Calculated properties

At the r²SCAN level, tetragonal TaIr$_5$Al$_4$ (space group #123) shows a PDOS(E$_F$) of tantalum 5d orbitals per eV per atom of Ta of 0.61, a PDOS(E$_F$) of iridium 5d orbitals per eV per atom of Ir of 0.14 and a PDOS(E$_F$) of aluminum 3p orbitals per eV per atom of Al of 0.051. At the r²SCAN+rVV10 level, tetragonal Pa$_2$NiBi$_4$ (space group #115) shows a PDOS(E$_F$) of protactinium 6d orbitals per eV per atom of Pa of 0.26, a PDOS(E$_F$) of protactinium 5f orbitals per eV per atom of Pa of 2.44, a PDOS(E$_F$) of nickel 3d orbitals per eV per atom of Ni of 0.29, a PDOS(E$_F$) of bismuth 6s orbitals per eV per atom of Bi of 0.015 and a PDOS(E$_F$) of bismuth 6p orbitals per eV per atom of Bi of 0.19. According to r²SCAN+rVV10, orthorhombic La$_2$YTe$_4$ (space group #74) has a PDOS(E$_F$) of lanthanum 5d orbitals per eV per atom of La of 0.61, a PDOS(E$_F$) of lanthanum 4f orbitals per eV per atom of La of 0.087, a PDOS(E$_F$) of yttrium 4d orbitals per eV per atom of Y of 0.65, a PDOS(E$_F$) of tellurium 5s orbitals per eV per atom of Te of 0.002 and a PDOS(E$_F$) of tellurium 5p orbitals per eV per atom of Te of 0.054. According to r²SCAN, tetragonal Ir$_2$MnGa (space group #123) has a PDOS(E$_F$) of iridium 5d orbitals per eV per atom of Ir of 0.57, a PDOS(E$_F$) of manganese 3d orbitals per eV per atom of Mn of 0.34, a PDOS(E$_F$) of gallium 4s orbitals per eV per atom of Ga of 0.008 and a PDOS(E$_F$) of gallium 4p orbitals per eV per atom of Ga of 0.099. At the r²SCAN level, cubic La$_4$CoGa$_{12}$ (space group #229) shows a PDOS(E$_F$) of lanthanum 5d orbitals per eV per atom of La of 0.38, a PDOS(E$_F$) of lanthanum 4f orbitals per eV per atom of La of 0.098, a PDOS(E$_F$) of cobalt 3d orbitals per eV per atom of Co of 1.37, a PDOS(E$_F$) of gallium 4s orbitals per eV per atom of Ga of 0.057 and a PDOS(E$_F$) of gallium 4p orbitals per eV per atom of Ga of 0.23. According to r²SCAN, La2MnInS5 (space group #36) has a PDOS(E$_F$) of lanthanum 5d orbitals per eV per atom of La of 0.22, a PDOS(E$_F$) of lanthanum 4f orbitals per eV per atom of La of 0.078, a PDOS(E$_F$) of manganese 3d orbitals per eV per atom of Mn of 0.14, a PDOS(E$_F$) of indium 5s orbitals per eV per atom of In of 0.95, a PDOS(E$_F$) of indium 5p orbitals per eV per atom of In of 0.030 and a PDOS(E$_F$) of sulfur 3p orbitals per eV per atom of S of 0.13. At the r²SCAN level, PtZnIn4 (space group P4/mmm) shows a PDOS(E$_F$) of platinum 5d orbitals per eV per atom of Pt of 0.18, a PDOS(E$_F$) of zinc 3d orbitals per eV per atom of Zn of 0.009, a PDOS(E$_F$) of indium 5s orbitals per eV per atom of In of 0.071 and a PDOS(E$_F$) of indium 5p orbitals per eV per atom of In of 0.33. According to r²SCAN, triclinic Ni$_7$Pd$_2$As$_2$ (space group #2) has a PDOS(E$_F$) of nickel 3d orbitals per eV per atom of Ni of 0.80, a PDOS(E$_F$) of palladium 4d orbitals per eV per atom of Pd of 0.41, a PDOS(E$_F$) of arsenic 4s orbitals per eV per atom of As of 0.061 and a PDOS(E$_F$) of arsenic 4p orbitals per eV per atom of As of 0.26.